DFT results

CuMnTaO6 (P42nm) | r²SCAN+U | energy above hull: 85 meV/atom | density: 7.11 g/cm³ | formation energy with spin-orbit coupling: -1.953 eV/atom
Ge2MoN4 (R3m) | r2SCAN | volume: 11.6 Å³/atom
dolomite-type SrSnB2O6 | HSE06 | calculated band gap: 5.76 eV
Zn2Au2Y2LaSi4 (Immm, orthorhombic) | r2SCAN | shear modulus: 61.4 GPa | Young's modulus: 153 GPa | Poisson ratio: 0.25 | density: 7.29 g/cm³ | hydrostatic bulk modulus: 99.5 GPa | universal anisotropy index: 0.10
TiS2 (R-3m), (0001) surface, ending in S over Ti, from the bulk band edges | HSE06 | surface ionization energy: 6.29 eV
Mg4P6N12Te (I-43m, cubic) | r2SCAN | mean electron mass: 0.45 m_e
As substituting for Si at the β-Si3N4/Si(111) interface, sheet concentration of 1.95×10¹⁴ atoms/cm² | HSE06 (remark: another sort of site lies lower; an idealized interface; this method failed its lab check) | segregation energy (from the interior of Si): -0.33 eV | segregation energy (from the interior of β-Si3N4): -5.92 eV | partition energy (inside β-Si3N4 less inside Si): 5.59 eV | potential step from the dopant (rise of Si3N4's bands against Si's): 0.05 eV
Au3Y4Sb (I4/mmm, tetragonal) | HSE06 | calculated band gap: 0.00 eV
BaTeSe2 (C222) | r²SCAN+rVV10 | mean Bader basin volume (Ba): 27.8 Å³ | mean Bader basin volume (Te): 39.0 Å³ | mean Bader basin volume (Se): 34.8 Å³
TlBaVO4 (Pnma) | r2SCAN | electron density of states mass: 4.2 m_e | effective density of conduction states at 300 K: 2.2e+20 per cm³ | distance to the next conduction band: 0.00 eV | hole mass: 1.6 m_e | hole density of states mass: 2.6 m_e | effective density of valence states at 300 K: 1.1e+20 per cm³
CuCr3P4O16 (Pm, monoclinic), at a temperature of 300 K | r²SCAN+U | median free path (heat carriers): 70 nm | median speed (heat carriers): 3.8 km/s | median lifetime (heat carriers): 18 ps
ordered CuInSe0.5S1.5 (C2, monoclinic) | HSE06 + spin-orbit coupling | undoped Seebeck coefficient (600 K): -607 μV/K | undoped Seebeck coefficient (900 K): -383 μV/K
BiNaF6 (R-3, rhombohedral) | r2SCAN | electrons per atom (filled shells, Bi 6s): 0.9 | band centre from the valence band top (filled shells, Bi 6s): -7.24 eV | electrons per atom (filled shells, Bi 6p): 0.8 | band centre from the valence band top (filled shells, Bi 6p): -2.81 eV | electrons per atom (filled shells, F 2p): 5.6 | band centre from the valence band top (filled shells, F 2p): -0.86 eV
La6CoRhIr2 (R3) | r2SCAN | elastic constant (C15): 1.3 GPa
CaBa2F6 (Immm, orthorhombic), Ca_i, growth conditions giving the lowest defect formation energy | r²SCAN with HSE06 band edges | formation energy with Fermi level in mid gap: -3.24 eV
CaRhGa6 (P4/mmm) | r2SCAN | states at the Fermi level per eV per atom of its element (Ca 3d): 0.25 | states at the Fermi level per eV per atom of its element (Rh 4d): 0.31 | states at the Fermi level per eV per atom of its element (Ga 4s): 0.037 | states at the Fermi level per eV per atom of its element (Ga 4p): 0.25
TaTe4I (P-1, triclinic) | r²SCAN+rVV10 with HSE06 band edges | n type limit below conduction band: -0.25 eV
P6/mmm YSi2(10-10) on I-42d AgInS2(110), fit 4 | r²SCAN+rVV10 (remark: this method failed a lab check: work of separation) | work of separation: 0.968 J/m²
RuPdCaGe2 (I-4m2, tetragonal) | HISS | lowest optical phonon at the zone centre (negative if imaginary): 151.8 cm⁻¹
ZrScP (Pnma, orthorhombic) | r2SCAN | field gradient Vzz (Sc): -1.59 ×10²¹ V/m² | field gradient's asymmetry (Sc): 0.58 | quadrupole coupling size (Sc): 8.47 MHz | highest NQR line (Sc): 1.75 MHz | field gradient Vzz (Zr): -3.02 ×10²¹ V/m² | field gradient's asymmetry (Zr): 0.68
H-type La2Si2O7 | r2SCAN (remark: without LO-TO splitting) | top optical phonon: 1031 cm-1
Eu2CN2Cl2 (C2/m, monoclinic) | MACE-MPA-0 (machine-learned potential) | shear modulus (Hill average): 13.23 GPa | Young's modulus (Hill average): 35.80 GPa | Poisson's ratio (Hill average): 0.353 | longitudinal speed of sound in a polycrystal: 3.497 km/s | transverse speed of sound in a polycrystal: 1.667 km/s | elastic Debye temperature: 203.4 K
UCaBa2O6 (C2/m, monoclinic), La_Ca | r²SCAN with HSE06 band edges (remark: further charges may be stable) | unpaired electrons (charge +1): 0.00 | unpaired electrons (charge 0): 1
Ba2AuZn3 (Fmmm) | r2SCAN | states at the Fermi level per eV per atom of its element (Ba 5d): 0.82 | states at the Fermi level per eV per atom of its element (Au 5d): 0.039 | states at the Fermi level per eV per atom of its element (Zn 3d): 0.004
TcPaPO (P4/nmm, tetragonal) | r2SCAN | states at Fermi level with spin-orbit coupling: 0.50 per eV per atom
Pt2S3 (R-3m, rhombohedral), V_S⁰ (site 2 of 3), periodic cell with 30 atoms | r²SCAN+D3(BJ) | density of states within about 0.4 eV of the Fermi level: 0.294 states/eV per atom
Hg2AgBS4 (Pmn21, orthorhombic) | r2SCAN | nearest neighbours (B–S): 1.94 Å | nearest neighbours (Hg–S): 2.52 Å | nearest neighbours (Ag–S): 2.57 Å
defect-spinel Al2S3, P_S, Wyckoff site 16h, x = 0, y = 0.02, z = 0.41 | r²SCAN with HSE06 band edges (remark: further charges may be stable) | zero phonon line (electron capture at charge 0): 1.91 eV | relaxation energy (electron capture at charge 0): 0.72 eV | mean phonon energy (electron capture at charge 0): 40 meV | lower bound on the Huang Rhys factor (electron capture at charge 0): 17.9 | classical barrier to nonradiative capture (electron capture at charge 0): 0.49 eV | emission peak if radiative (electron capture at charge 0): 1.19 eV
molybdomenite (PbSeO3), hole-type charge carriers | HSE06 + spin-orbit coupling | Seebeck coefficient at 600 K (doping 1e+18 per cm³): 670 μV/K | Seebeck coefficient at 600 K (doping 1e+19 per cm³): 472 μV/K | Seebeck coefficient at 600 K (doping 1e+20 per cm³): 276 μV/K | Seebeck coefficient at 600 K (doping 1e+21 per cm³): 102 μV/K
La4SiTe2S (P2/m, monoclinic) | r²SCAN+rVV10 | mean interband ε2 from 800 to 2500 nm: 7.7
C12H15Cl2NO4 (P-1, triclinic) | r²SCAN+rVV10 | electrons per atom (filled shells, N 2p): 3.6 | band centre from the valence band top (filled shells, N 2p): -7.30 eV | electrons per atom (filled shells, Cl 3p): 5.1 | band centre from the valence band top (filled shells, Cl 3p): -3.34 eV
MnSb2S4 (P-1, triclinic), Cl_S (site 2 of 4), 1 of 16 replaced | rVV10 (remark: not the ground state) | substitution energy: 0.06 eV